Computed values

dithallium triselenide (Tl2Se3) (space group Cc) / hybrid DFT (HSE06) / computed E_g^dir 1.51 eV
lithium vanadium disulfide (LiVS2) (space group P63/mmc) / hybrid DFT (HSE06) / computed E_g^dir 1.53 eV
Ge1 In2 Te4 (space group I-4) / HSEsol / computed E_g^dir 1.69 eV / calculated density 5.43 g/cc / energy above the convex hull of competing phases 106 meV atom⁻¹
Cu2 O6 Te1 Tl2 (space group C2/m) / hybrid DFT (HSE06) / computed E_g^dir 2.81 eV / computed E_g (with SOC) 2.20 eV
Ga2 S3 Te1 Zn1 (space group P2/m) / hybrid DFT (HSE06) / computed E_g^dir 1.32 eV
Ag1 Ba1 S3 Sc1 (space group Pnma) / DFT (r2SCAN) / computed E_g^dir 1.26 eV
Al9 K1 O14 (space group P21/c) / hybrid DFT (HSE06) / computed E_g^dir 6.06 eV / computed E_g (with SOC) 6.05 eV
C1 Ca1 Cs1 F1 O3 (space group P-62m) / hybrid DFT (HSE06) / computed E_g^dir 6.38 eV / computed E_g (with SOC) 6.39 eV